LiSrAl3N4 (P-1) by revPBE+D3 -> conventional cell volume 405.4 Å³, number of formula units Z 4, volume per atom 11.26 Å³
Na2LiPuBr6 (R3) by r²SCAN+rVV10 -> conventional cell volume (hexagonal axes) 876.0 Å³, number of atoms in the cell 30
Cd4Hg2SeSTe4 (C222) by PET-OMat-S (machine-learned potential) -> conventional cell volume 805.8 Å³, number of atoms in the cell 24
Fe4O5 (Cmcm) by r2SCAN meta-GGA (remark: not the ground state) -> conventional cell volume 355.3 Å³, number of atoms in the cell 36